r2SCAN gives Sr2Ir4ZnGe3 [#115] an energy above hull (E_hull) of 7 meV per atom, a cohesive energy of 5.15 eV per atom, a DOS at the Fermi level of 0.34 per eV per atom, a bare electronic specific heat coefficient γ of 8.0 mJ/(mol K²), a volumetric mass density of 10.93 g/cm^3 and a formation energy with SOC of -0.607 eV per atom.
r2SCAN gives VCu2Au3 [#123] an energy above hull (E_hull) of 22 meV per atom, a cohesive energy of 3.87 eV per atom, a DOS at the Fermi level of 0.36 per eV per atom, a bare electronic specific heat coefficient γ of 5.16 mJ/(mol K²), a volumetric mass density of 14.13 g/cm^3 and a formation energy with SOC of -0.102 eV per atom.
r2SCAN predicts that Mo3OsBe8 [#156] has an energy above hull (E_hull) of 0.0 meV per atom, a cohesive energy of 4.98 eV per atom, a DOS at the Fermi level of 0.26 per eV per atom, a bare electronic specific heat coefficient γ of 7.4 mJ/(mol K²), a volumetric mass density of 7.55 g/cm^3 and a formation energy with SOC of -0.363 eV per atom.
r2SCAN predicts that BaHfSi3O9 [#188] has a vibrational entropy S_vib at T = 50 K of 22 J/(mol K), a vibrational entropy S_vib at T = 100 K of 70 J/(mol K), a vibrational entropy S_vib at T = 200 K of 165 J/(mol K), a vibrational entropy S_vib at T = 298 K of 248 J/(mol K), a vibrational entropy S_vib at T = 600 K of 437 J/(mol K) and a vibrational entropy S_vib at T = 1000 K of 601 J/(mol K).
r2SCAN predicts that BaZnPb [#194] has an energy above hull (E_hull) of 19 meV per atom, a cohesive energy of 2.66 eV per atom, a DOS at the Fermi level of 0.13 per eV per atom, a bare electronic specific heat coefficient γ of 0.96 mJ/(mol K²), a volumetric mass density of 6.87 g/cm^3 and a formation energy with SOC of -0.572 eV per atom.
r2SCAN+rVV10 predicts that As2Te5 [#12] has a vibrational entropy S_vib at T = 50 K of 70.0 J/(mol K), a vibrational entropy S_vib at T = 100 K of 153.3 J/(mol K), a vibrational entropy S_vib at T = 200 K of 261.8 J/(mol K), a vibrational entropy S_vib at T = 298 K of 328.3 J/(mol K), a vibrational entropy S_vib at T = 600 K of 448.7 J/(mol K) and a vibrational entropy S_vib at T = 1000 K of 537.6 J/(mol K).
r2SCAN gives Sc2Zr3Ni4 [#14] an energy above hull (E_hull) of 80 meV per atom, a cohesive energy of 5.20 eV per atom, a DOS at the Fermi level of 0.81 per eV per atom, a bare electronic specific heat coefficient γ of 17.19 mJ/(mol K²) and a volumetric mass density of 6.31 g/cm^3.
r2SCAN+rVV10 gives VMo3Se8 [#187] an energy above hull (E_hull) of 3 meV per atom, a cohesive energy of 4.49 eV per atom, a DOS at the Fermi level of 0.05 per eV per atom, a bare electronic specific heat coefficient γ of 1.3 mJ/(mol K²) and a volumetric mass density of 6.50 g/cm^3.
r2SCAN, harmonic predicts that SnNb2O6 [C2/c] (element: Sn) has a high-to-low edge ratio of the lowest-lying vibrational band gap at the r2SCAN level (1 if no gap opens) of 1, a phonon zero-point energy computed with the r2SCAN functional of 64.4 meV per atom, a S_vib(298 K, r2SCAN) of 186.3 J/(mol K), a mean vibration frequency of tin atoms with the r²SCAN meta-GGA of 114 cm-1, an average force constant of the Sn atoms from the r2SCAN meta-GGA of 133 N/m and a one-dimensional root-mean-square displacement of tin at 0 K from r2SCAN of 0.0404 Å.
r2SCAN predicts that Ti6Co2Rh [#71] has an energy above hull (E_hull) of 94 meV per atom, a cohesive energy of 5.09 eV per atom, a DOS at the Fermi level of 0.88 per eV per atom, a bare electronic specific heat coefficient γ of 18.72 mJ/(mol K²) and a volumetric mass density of 6.21 g/cm^3.
r2SCAN gives the Ag3Sb IMC a volumetric change from elements to compound of -6.73 %, a formation energy (E_form) of 16.92 kJ/mol, an energy above competing phases of 16.92 kJ/mol, a Young's modulus of 53.700 GPa, a K of 83.6 GPa and a shear modulus (μ) of 19.3 GPa.
r2SCAN, quasi-harmonic to first order, at constant pressure, with the electrons' part, if any predicts that Fe4Co3 [#166] has a heat capacity at constant pressure at 300 K (r2SCAN) of 161.7 J/(mol K).